| crystal | symmetry | functional | reflectivity for light of wavelength 450 nm [%] | reflectivity for light of wavelength 550 nm [%] | reflectivity for light of wavelength 633 nm [%] | reflectivity for light of wavelength 650 nm [%] |
|---|---|---|---|---|---|---|
| Y6PdAu5 | Cmmm | r²SCAN | 27 | 35 | 52 | 57 |